{"formula": "fluorite-type PtAl2", "sg": "Fm-3m", "case": "at 1.5 GPa", "experiment": "PtAl2 (cF12, Fm-3m) at ambient pressure: a = 5.92 Å; PtAl2 (Fm-3m) at ambient pressure: density 7.963 g/cm³ (X-ray)", "xc": "PBEsol", "unit-cell edge length a [Å]": 5.876, "density [g/cm^3]": 8.153, "average nearest-neighbor distance [Å]": 2.544, "minimum first-shell coordination distance d_min of Pt [Å]": 2.544, "first-shell Pt bond distance (max.) [Å]": 2.544, "ΔV/V [%]": -1.052}